r2SCAN predicts that Hf2VSe4S2 in C2/m has a density of states N(E) averaged over approximately E_F ± 0.4 eV of 0.358 states/eV per atom, a spin polarization near the Fermi level of 70.49 % and a max. atomic spin moment m_s of 1.372 Bohr magnetons.

PBEsol predicts that the point defect In_i[0] in In2RhS4 in Imma (calculated in a cell of 28 atoms) has a density of states N(E) averaged over approximately E_F ± 0.4 eV of 0.182 states/eV per atom.

HISS predicts that the point defect Va_Pd[0] in InAu2Pd in P4/mmm (calculated in a cell of 32 atoms) has a density of states N(E) averaged over approximately E_F ± 0.4 eV of 0.300 states/eV per atom.

HISS gives Hf2InSc3N6 in Pm a density of states N(E) averaged over approximately E_F ± 0.4 eV of 0.150 states/eV per atom.